DFT results

MgSc2GeC (#123) was studied in r²SCAN, where its Drude plasma frequency equals 1.94 eV, its root-mean-square Fermi velocity equals 5.56 ×10⁵ m/s, its resistivity–mean free path product (ρλ) equals 74.4 ×10⁻¹⁶ Ω m², its minimum plasma frequency equals 1.81 eV, its largest principal plasma frequency equals 2.19 eV and its resistivity–mean free path product along the best axis equals 59.0 ×10⁻¹⁶ Ω m².
Within r²SCAN, CdCu2Zr (#225) is found to have a Drude plasma frequency of 4.32 eV, a root-mean-square Fermi velocity of 5.85 ×10⁵ m/s and a resistivity–mean free path product (ρλ) of 15.9 ×10⁻¹⁶ Ω m².
SbN2Se2 (#12) was studied in r2SCAN+rVV10, where its Drude plasma frequency equals 2.58 eV, its root-mean-square Fermi velocity equals 3.42 ×10⁵ m/s, its resistivity–mean free path product (ρλ) equals 32.3 ×10⁻¹⁶ Ω m², its minimum plasma frequency equals 0.17 eV, its largest principal plasma frequency equals 3.18 eV and its resistivity–mean free path product along the best axis equals 21.4 ×10⁻¹⁶ Ω m².
Zn3BaGe2 (#12) was studied in r²SCAN, where its Drude plasma frequency equals 2.99 eV, its root-mean-square Fermi velocity equals 6.18 ×10⁵ m/s, its resistivity–mean free path product (ρλ) equals 36.2 ×10⁻¹⁶ Ω m², its minimum plasma frequency equals 2.19 eV, its largest principal plasma frequency equals 3.33 eV and its resistivity–mean free path product along the best axis equals 28.9 ×10⁻¹⁶ Ω m².
Within r²SCAN, In3ZnAu4Sr2 (#115) is found to have a Drude plasma frequency of 4.86 eV, a root-mean-square Fermi velocity of 6.86 ×10⁵ m/s, a resistivity–mean free path product (ρλ) of 15.2 ×10⁻¹⁶ Ω m², a minimum plasma frequency of 4.15 eV, a largest principal plasma frequency of 5.18 eV and a resistivity–mean free path product along the best axis of 12.9 ×10⁻¹⁶ Ω m².
Al2HgLi8 (#166) was studied in r²SCAN, where its Drude plasma frequency equals 5.55 eV, its root-mean-square Fermi velocity equals 7.44 ×10⁵ m/s, its resistivity–mean free path product (ρλ) equals 12.4 ×10⁻¹⁶ Ω m², its minimum plasma frequency equals 5.27 eV, its largest principal plasma frequency equals 5.68 eV and its resistivity–mean free path product along the best axis equals 11.9 ×10⁻¹⁶ Ω m².
Within r²SCAN, InZr4SiC2 (#187) is found to have a Drude plasma frequency of 3.64 eV, a root-mean-square Fermi velocity of 5.10 ×10⁵ m/s, a resistivity–mean free path product (ρλ) of 19.6 ×10⁻¹⁶ Ω m², a minimum plasma frequency of 2.77 eV, a largest principal plasma frequency of 4.00 eV and a resistivity–mean free path product along the best axis of 16.8 ×10⁻¹⁶ Ω m².
Within r²SCAN, Y2ScPt7P3 (I-4m2) is found to have a Drude plasma frequency of 3.19 eV, a root-mean-square Fermi velocity of 4.36 ×10⁵ m/s, a resistivity–mean free path product (ρλ) of 23.8 ×10⁻¹⁶ Ω m², a minimum plasma frequency of 1.91 eV, a largest principal plasma frequency of 3.67 eV and a resistivity–mean free path product along the best axis of 18.0 ×10⁻¹⁶ Ω m².
Within r²SCAN, Mn2TaTi (#225) is found to have a Drude plasma frequency of 5.54 eV, a root-mean-square Fermi velocity of 5.79 ×10⁵ m/s, a resistivity–mean free path product (ρλ) of 10.1 ×10⁻¹⁶ Ω m² and a spin polarization of the current of -23 %.
Within r²SCAN, GaPd6La2 (#166) is found to have a Drude plasma frequency of 3.81 eV, a root-mean-square Fermi velocity of 5.43 ×10⁵ m/s, a resistivity–mean free path product (ρλ) of 19.8 ×10⁻¹⁶ Ω m², a minimum plasma frequency of 3.24 eV, a largest principal plasma frequency of 4.75 eV and a resistivity–mean free path product along the best axis of 13.7 ×10⁻¹⁶ Ω m².
Within r²SCAN, Cu2AsS3 (Cc) is found to have a Drude plasma frequency of 1.87 eV, a root-mean-square Fermi velocity of 1.96 ×10⁵ m/s, a resistivity–mean free path product (ρλ) of 29.7 ×10⁻¹⁶ Ω m², a minimum plasma frequency of 1.73 eV, a largest principal plasma frequency of 2.06 eV and a resistivity–mean free path product along the best axis of 25.6 ×10⁻¹⁶ Ω m².
Within r²SCAN, AlZr4PN2 (#187) is found to have a Drude plasma frequency of 2.86 eV, a root-mean-square Fermi velocity of 4.07 ×10⁵ m/s, a resistivity–mean free path product (ρλ) of 26.4 ×10⁻¹⁶ Ω m², a minimum plasma frequency of 2.58 eV, a largest principal plasma frequency of 2.99 eV and a resistivity–mean free path product along the best axis of 25.1 ×10⁻¹⁶ Ω m².
Within r²SCAN, Ni5Pt (Cm) is found to have a Drude plasma frequency of 5.56 eV, a root-mean-square Fermi velocity of 3.49 ×10⁵ m/s, a resistivity–mean free path product (ρλ) of 7.68 ×10⁻¹⁶ Ω m², a minimum plasma frequency of 4.77 eV, a largest principal plasma frequency of 6.22 eV and a resistivity–mean free path product along the best axis of 5.71 ×10⁻¹⁶ Ω m².
Within r²SCAN, In5IrZr (#123) is found to have a Drude plasma frequency of 5.00 eV, a root-mean-square Fermi velocity of 7.50 ×10⁵ m/s, a resistivity–mean free path product (ρλ) of 15.4 ×10⁻¹⁶ Ω m², a minimum plasma frequency of 3.64 eV, a largest principal plasma frequency of 5.56 eV and a resistivity–mean free path product along the best axis of 12.6 ×10⁻¹⁶ Ω m².
Y2AgIn3 (Fmmm) was studied in r²SCAN, where its Drude plasma frequency equals 3.70 eV, its root-mean-square Fermi velocity equals 5.03 ×10⁵ m/s, its resistivity–mean free path product (ρλ) equals 19.3 ×10⁻¹⁶ Ω m², its minimum plasma frequency equals 3.47 eV, its largest principal plasma frequency equals 3.85 eV and its resistivity–mean free path product along the best axis equals 17.8 ×10⁻¹⁶ Ω m².
Ga5IrRu4 (#123) was studied in r²SCAN, where its Drude plasma frequency equals 6.51 eV, its root-mean-square Fermi velocity equals 5.58 ×10⁵ m/s, its resistivity–mean free path product (ρλ) equals 7.97 ×10⁻¹⁶ Ω m², its minimum plasma frequency equals 5.72 eV, its largest principal plasma frequency equals 6.86 eV and its resistivity–mean free path product along the best axis equals 6.92 ×10⁻¹⁶ Ω m².
Ca2Ir3PtSn4 (P-4m2) was studied in r²SCAN, where its Drude plasma frequency equals 3.58 eV, its root-mean-square Fermi velocity equals 4.33 ×10⁵ m/s, its resistivity–mean free path product (ρλ) equals 18.1 ×10⁻¹⁶ Ω m², its minimum plasma frequency equals 2.36 eV, its largest principal plasma frequency equals 4.06 eV and its resistivity–mean free path product along the best axis equals 14.4 ×10⁻¹⁶ Ω m².
Within r²SCAN, ZnNi12B5 (#71) is found to have a Drude plasma frequency of 2.32 eV, a root-mean-square Fermi velocity of 2.07 ×10⁵ m/s, a resistivity–mean free path product (ρλ) of 20.8 ×10⁻¹⁶ Ω m², a minimum plasma frequency of 2.05 eV, a largest principal plasma frequency of 2.52 eV and a resistivity–mean free path product along the best axis of 18.0 ×10⁻¹⁶ Ω m².
Zr6C2NSe3 (#12) was studied in r²SCAN, where its Drude plasma frequency equals 3.40 eV, its root-mean-square Fermi velocity equals 3.45 ×10⁵ m/s, its resistivity–mean free path product (ρλ) equals 16.5 ×10⁻¹⁶ Ω m², its minimum plasma frequency equals 1.17 eV, its largest principal plasma frequency equals 4.12 eV and its resistivity–mean free path product along the best axis equals 11.5 ×10⁻¹⁶ Ω m².
Within r2SCAN+rVV10, ZrCuBa2Se5 (#36) is found to have a Drude plasma frequency of 1.51 eV, a root-mean-square Fermi velocity of 2.34 ×10⁵ m/s, a resistivity–mean free path product (ρλ) of 52.6 ×10⁻¹⁶ Ω m², a minimum plasma frequency of 0.65 eV, a largest principal plasma frequency of 2.19 eV and a resistivity–mean free path product along the best axis of 26.8 ×10⁻¹⁶ Ω m².
Ga4IrBa (#51) was studied in r²SCAN, where its Drude plasma frequency equals 3.68 eV, its root-mean-square Fermi velocity equals 5.79 ×10⁵ m/s, its resistivity–mean free path product (ρλ) equals 22.2 ×10⁻¹⁶ Ω m², its minimum plasma frequency equals 2.93 eV, its largest principal plasma frequency equals 4.30 eV and its resistivity–mean free path product along the best axis equals 17.1 ×10⁻¹⁶ Ω m².
Within r2SCAN+rVV10, La4O (#221) is found to have a Drude plasma frequency of 4.76 eV, a root-mean-square Fermi velocity of 4.75 ×10⁵ m/s, a resistivity–mean free path product (ρλ) of 11.1 ×10⁻¹⁶ Ω m² and a spin polarization of the current of -2 %.
Hf2Mo2C3 (C2/m) was studied in r²SCAN, where its Drude plasma frequency equals 4.16 eV, its root-mean-square Fermi velocity equals 4.65 ×10⁵ m/s, its resistivity–mean free path product (ρλ) equals 14.1 ×10⁻¹⁶ Ω m², its minimum plasma frequency equals 3.21 eV, its largest principal plasma frequency equals 4.91 eV and its resistivity–mean free path product along the best axis equals 10.2 ×10⁻¹⁶ Ω m².
La6Pb2C (Fm-3m) was studied in r²SCAN, where its Drude plasma frequency equals 2.35 eV, its root-mean-square Fermi velocity equals 3.28 ×10⁵ m/s and its resistivity–mean free path product (ρλ) equals 31.8 ×10⁻¹⁶ Ω m².
Within r²SCAN, CrTaP4 (#8) is found to have a Drude plasma frequency of 1.34 eV, a root-mean-square Fermi velocity of 2.09 ×10⁵ m/s, a resistivity–mean free path product (ρλ) of 62.6 ×10⁻¹⁶ Ω m², a minimum plasma frequency of 1.22 eV, a largest principal plasma frequency of 1.54 eV and a resistivity–mean free path product along the best axis of 51.0 ×10⁻¹⁶ Ω m².
NiMn3Nb2 (#166) was studied in r²SCAN, where its Drude plasma frequency equals 1.69 eV, its root-mean-square Fermi velocity equals 1.24 ×10⁵ m/s, its resistivity–mean free path product (ρλ) equals 23.9 ×10⁻¹⁶ Ω m², its minimum plasma frequency equals 1.49 eV, its largest principal plasma frequency equals 2.04 eV and its resistivity–mean free path product along the best axis equals 17.6 ×10⁻¹⁶ Ω m².
Within r²SCAN, Sr3Pd3Cu (C2/m) is found to have a Drude plasma frequency of 2.86 eV, a root-mean-square Fermi velocity of 5.16 ×10⁵ m/s, a resistivity–mean free path product (ρλ) of 33.4 ×10⁻¹⁶ Ω m², a minimum plasma frequency of 2.27 eV, a largest principal plasma frequency of 3.49 eV and a resistivity–mean free path product along the best axis of 26.1 ×10⁻¹⁶ Ω m².
ZrTiRu (Cmcm) was studied in r²SCAN, where its Drude plasma frequency equals 3.76 eV, its root-mean-square Fermi velocity equals 3.47 ×10⁵ m/s, its resistivity–mean free path product (ρλ) equals 13.4 ×10⁻¹⁶ Ω m², its minimum plasma frequency equals 2.98 eV, its largest principal plasma frequency equals 4.28 eV and its resistivity–mean free path product along the best axis equals 10.3 ×10⁻¹⁶ Ω m².
Within r²SCAN, VNb2Ge6 (#21) is found to have a Drude plasma frequency of 2.26 eV, a root-mean-square Fermi velocity of 2.93 ×10⁵ m/s, a resistivity–mean free path product (ρλ) of 31.3 ×10⁻¹⁶ Ω m², a minimum plasma frequency of 2.05 eV, a largest principal plasma frequency of 2.38 eV and a resistivity–mean free path product along the best axis of 29.1 ×10⁻¹⁶ Ω m².
RhRuMnV (#216) was studied in r²SCAN, where its Drude plasma frequency equals 2.85 eV, its root-mean-square Fermi velocity equals 4.38 ×10⁵ m/s, its resistivity–mean free path product (ρλ) equals 29.9 ×10⁻¹⁶ Ω m² and its spin polarization of the current equals -27 %.
Within r²SCAN, Tl7Na2 (#162) is found to have a Drude plasma frequency of 4.96 eV, a root-mean-square Fermi velocity of 7.84 ×10⁵ m/s, a resistivity–mean free path product (ρλ) of 17.2 ×10⁻¹⁶ Ω m², a minimum plasma frequency of 4.22 eV, a largest principal plasma frequency of 5.28 eV and a resistivity–mean free path product along the best axis of 16.0 ×10⁻¹⁶ Ω m².
Er3Ir3Ga8 (Immm) was studied in r²SCAN, where its Drude plasma frequency equals 2.95 eV, its root-mean-square Fermi velocity equals 3.66 ×10⁵ m/s, its resistivity–mean free path product (ρλ) equals 22.9 ×10⁻¹⁶ Ω m², its minimum plasma frequency equals 2.22 eV, its largest principal plasma frequency equals 3.31 eV and its resistivity–mean free path product along the best axis equals 18.3 ×10⁻¹⁶ Ω m².